RbErZnTe3 [Cmcm] (at 300 K) was studied in r2SCAN+rVV10, where its phonon thermal conductivity along the a axis equals 2.0 W m-1 K-1, its κ_lat (b axis) equals 0.43 W m-1 K-1 and its phonon thermal conductivity parallel to c equals 1.1 W m-1 K-1.